{"formula": "SrZn2Sb2", "sg": "P-3m1", "xc": "r2SCAN+rVV10", "cell volume (5 atoms) [Å³]": 133.9, "volume per atom [Å³]": 26.78}
{"formula": "Hg3Se2Br2", "sg": "C2/m", "xc": "r2SCAN+D3", "cell volume (Z = 8) [Å³]": 1631, "volume per atom [Å³]": 29.13}
{"formula": "orthorhombic tantalum oxide (Ta₂O₅)", "sg": "Pmmn", "xc": "SevenNet-0 (machine-learned potential)", "cell volume [Å³]": 198.2, "number of atoms in the cell": 14}
{"formula": "spinel MgRh₂O₄", "xc": "DFT-PBE", "cell volume [Å³]": 649.0, "number of atoms in the cell": 56}
{"formula": "monoclinic intermetallic CuAu₂Zn₆", "sg": "C2/m", "xc": "DFT-r2SCAN", "cell volume (18 atoms) [Å³]": 258.8, "volume per atom [Å³]": 14.38}
{"formula": "trigonal Ag₂TeI₆", "sg": "P3̄1m", "xc": "r2SCAN+D3(BJ)", "cell volume [Å³]": 326.2, "number of formula units Z": 1}
{"formula": "tetragonal molybdenum aluminum boride (Mo₈Al₃B)", "sg": "P422", "xc": "DFT-PBEsol", "cell volume [Å³]": 171.4, "number of atoms in the cell": 12}
{"formula": "cubic copper arsenide (Cu₃As)", "sg": "Pm3̄m", "xc": "DFT-r2SCAN", "cell volume [Å³]": 51.00, "number of formula units Z": 1, "volume per atom [Å³]": 12.75}
{"formula": "monoclinic intermetallic V₄CrGa", "sg": "C2/m", "xc": "DFT-r2SCAN", "cell volume (12 atoms) [Å³]": 161.9}
{"formula": "tetragonal ordered Hf₀.₅Ti₀.₅O₂", "sg": "I4̄m2", "xc": "DFT-r2SCAN", "cell volume [Å³]": 152.4, "number of atoms in the cell": 12}
{"formula": "cubic intermetallic Ca₂AuIn", "sg": "Fm3̄m", "xc": "DFT-r2SCAN", "cell volume [Å³]": 411.8, "number of atoms in the cell": 16}
{"formula": "Pb3Nb2SnO9", "sg": "P-3m1", "xc": "MACE-MPA-0 (machine-learned potential)", "cell volume (Z = 1) [Å³]": 212.8, "volume per atom [Å³]": 14.19}
{"formula": "rhombohedral lanthanum silver oxide (LaAgO₂)", "sg": "R3̄m", "xc": "DFT-PBEsol", "cell volume (hexagonal axes, Z = 3) [Å³]": 227.8, "volume per atom [Å³]": 18.99}
{"formula": "SnBi2Se4", "sg": "Cmme", "xc": "PET-MAD-S 1.6 (machine-learned potential)", "cell volume (Z = 4) [Å³]": 819.8}
{"formula": "trigonal strontium gallium tin hydride (SrGaSnH)", "sg": "P3m1", "xc": "DFT-r2SCAN", "cell volume (Z = 1) [Å³]": 88.51}
{"formula": "orthorhombic lithium cobalt oxide (Li₁₁Co₂O₈)", "sg": "Pmm2", "xc": "r2SCAN+U", "cell volume [Å³]": 193.8, "number of formula units Z": 1, "volume per atom [Å³]": 9.230}